formula, space group, case, theory, computed electronic band gap [eV]
RuPt, R-3m, "(10-11) surface, 4.7 Å film", GGA-PBEsol, 0.00
ZnSi, R-3m, -, r²SCAN+D3(BJ)-ATM, 0.00